Simulation summary

r2SCAN predicts that the Mössbauer hyperfine parameters of 119Sn in orthorhombic La<sub>3</sub>CoSn<sub>7</sub> (space group Amm2, No. 38) has an average isomer shift relative to CaSnO<sub>3</sub> or SnO<sub>2</sub> of 2.18 mm/s. r2SCAN predicts that tetragonal ZrTiGe<sub>2</sub>Sb<sub>2</sub> (space group P4mm, No. 99) has an atomic volume of 20.0 Å³ per atom. r2SCAN predicts that orthorhombic caesium sulphate has a maximum polar LO phonon wavenumber of 1152 cm-1. r2SCAN gives Ca3Pd2Ga7 (space group R-3m) a reflectance at 450 nm of 51 %, a reflectance at 550 nm of 60 %, a reflectance at 633 nm of 64 % and a reflectance at 650 nm of 66 %.